First-principles data

1. Cr(110) on a PbF2(111) substrate: r2SCAN+rVV10 spacing 1.58 Å
2. Au(111) on a tetragonal zirconia-type HfO2(001) substrate: r2SCAN+rVV10 spacing 2.63 Å
3. CuAu(101) on HfSiO4(100) (zircon structure): r2SCAN+rVV10 spacing 2.06 Å
4. Pd(111) on a layered boron nitride-type BN(0001) substrate: r2SCAN+rVV10 spacing 2.92 Å
5. Ni(001) on a Pb-terminated PbTiO3(100) substrate: r2SCAN+rVV10 spacing 2.12 Å
6. monolayer BiOI on IrTe2: r2SCAN+rVV10 spacing 3.674 Å, work function of the contact 5.139 eV
7. Au(111) on a PbF2(110) substrate: r2SCAN+rVV10 spacing 2.90 Å
8. Ag(111) on a Sc2Si2O7(111) substrate: r2SCAN+rVV10 spacing 2.33 Å
9. Zn(0001) on a KMgF3(110) substrate: r2SCAN+rVV10 spacing 2.48 Å
10. Os(0001) on ZrO2(101) (tetragonal zirconia structure): r2SCAN+rVV10 spacing 2.07 Å
11. Cd(0001) on a diamond-type C(110) substrate: r2SCAN+rVV10 spacing 2.44 Å
12. Pb(111) on an anatase-type TiO2(101) substrate: r2SCAN+rVV10 spacing 2.63 Å
13. Pt(111) on an Al-terminated Ti2AlN(0001) substrate: r2SCAN+rVV10 spacing 2.12 Å
14. Tl(0001) on a SrHfO3(001) substrate: r2SCAN+rVV10 spacing 2.37 Å
15. Pd(111) on a TeO2(100) substrate: r2SCAN+rVV10 spacing 1.88 Å
16. Sb(0001) on a MgF2(110) substrate: r2SCAN+rVV10 spacing 2.53 Å